DFT results

| Crystal | Symmetry | System | Theory | Remark | Result |
|---|---|---|---|---|---|
| In3Pd2 | P-3m1 | +2% uniaxial strain along [11-20] | hybrid DFT (HSE06) | - | computed band gap 0.00 eV |
| NbPt | Pmma | (100) surface, ending in NbPt over NbPt | DFT (r2SCAN) | - | outer atoms move out from slab middle (Nb) -0.10 Å; outer atoms move out from slab middle (Pt) -0.01 Å |
| AuBiOTe | Cmme | at 1.5 GPa | MS2 | - | computed band gap 0.00 eV |
| interface between Au and CdTe(001) | - | - | DFT (r2SCAN) | - | interface energy 0.688 J/m² |
| Sb3O2F5 | P2/c | - | r2SCAN+rVV10 shifted to the HSE06 gap | - | refractive index at 589 nm (along b) 1.83; refractive index at 589 nm (at 23° from c) 1.83; refractive index at 589 nm (at 40° from a) 1.90 |
| SnHfTe4 | C2/m | - | r2SCAN+D3(BJ) | - | lowest optical phonon at the zone centre (negative if imaginary) 31.39 cm⁻¹ |
| Nb4Co2Ca5O18 | Pc | - | r2SCAN+U | - | mean Bader charge (Ca) 1.61 e; mean Bader charge (Co) 1.58 e; mean Bader charge (Nb) 2.84 e; mean Bader charge (O) -1.25 e |
| CoNi9Ga2 | P4/mmm | - | DFT (r2SCAN) | - | resistivity times mean free path along worst axis 16.8 ×10⁻¹⁶ Ω m²; spin polarisation of current 42 % |
| NiTi5Sb2 | I4/mcm | - | DFT (r2SCAN) | - | resistivity times mean free path along worst axis 32.1 ×10⁻¹⁶ Ω m²; spin polarisation of current 1 % |
| cubic Ag3PO4 | - | (211) surface plane, outermost layer O, subsurface Ag, from the bulk band edges | hybrid DFT (HSE06) | - | surface electron affinity 5.54 eV |
| AlZn2Sc3 | Cmmm | - | DFT (r2SCAN) | - | permittivity at 633 nm (ε1) -0.12; permittivity at 633 nm (ε2) 23 |
| IrF4 | Fdd2 | - | r2SCAN and HSE06 | - | largest shear thickness coupling k2 3.3 %; largest clamped film e31f 0.12 C/m²; largest harvesting figure 0.4 GPa |
| Rh2Mg4Ca | P4_2/mnm | - | DFT (r2SCAN) | - | width of hyperbolic range 0.00 eV; mean interband ε2 from 800 to 2500 nm 33 |
| P4/nmm BaZrN2(001) on Fd-3m Si(100) | - | - | r2SCAN+rVV10 with HSE06 band edges | - | valence offset (film less substrate) -0.45 eV; conduction offset (film less substrate) 0.42 eV |
| α-GdB3O6 | - | - | DFT (r2SCAN) | the magnetic order is undecided | largest atomic moment 6.88 μB; magnetisation 0.83 T; lead of parallel spins over the best other order 0.0 meV per magnetic atom |
| InAsS | P21/m | electrons | HSE06+SOC | - | Seebeck coefficient at 900 K (doping 1e+21 per cm³) -112 μV/K |